BeNa2B2O5 (C2/c, #15), vacant O site, 8f site at (0.16, 0.33, 0.66) / r2SCAN with HSE06 band edges (remark: further charges may be stable) / N_unpaired (q = +2): 0.00 / N_unpaired (q = +1): 1 / N_unpaired (q = 0): 0.00
SrCu4Sn2 (I4/mcm) / DFT-r2SCAN (remark: metallic, and in good metals electrons carry most of the heat) / bulk modulus divided by modulus of rigidity: 2.34 / longitudinal sound velocity: 4.22 km/s / transverse acoustic velocity: 2.20 km/s / Debye velocity: 2.46 km/s / T_Debye: 277 K / κL,min: 0.69 W/m-K
Bi6GeSe10 (R-3m, #166), electrons / HSE06 + SOC / absolute Seebeck coefficient S(T = 900 K) at doping level N = 1e+19 cm⁻³: -162 uV/K / absolute Seebeck coefficient S(T = 900 K) at doping level N = 1e+20 cm⁻³: -113 uV/K
TaAu8 (I4/mmm) / DFT-r2SCAN / Bader volume averaged over Ta sites: 14.2 Å3 / Bader volume averaged over Au sites: 18.2 Å3